Computed values

Ag2HgSiSe3Te in Cm by HSE12s -> computed smallest direct gap 0.966 eV
hexagonal RbNbS2 in P-6m2, #187, lattice parameters set to KNbS2 values by GW (G0W0 from HSE06) -> computed smallest direct gap 1.733 eV
monoclinic ordered BaCaZnAs0.5P0.5Bi in Cm, #8 by MN12-SX -> computed smallest direct gap 0.867 eV
monoclinic VBiO5 in C2/c, #15, +1.5% isotropic strain within the (001) plane by hybrid DFT (HSE06) -> computed smallest direct gap 2.278 eV